Computed values

ZrPd$_5$Zn in P4/mmm
functional: r2SCAN meta-GGA
field gradient Vzz (Zr): -1.36 ×10²¹ V/m²
field gradient's asymmetry (Zr): 0.00
quadrupole coupling size (Zr): 5.80 MHz
highest NQR line (Zr): 1.74 MHz
field gradient Vzz (Zn): -1.43 ×10²¹ V/m²
field gradient's asymmetry (Zn): 0.00

Sr2PuHfN4 in P2/m
functional: r2SCAN meta-GGA
field gradient Vzz (Hf): 12.2 ×10²¹ V/m²
field gradient's asymmetry (Hf): 0.77
quadrupole coupling size (Hf): 993 MHz
highest NQR line (Hf): 199 MHz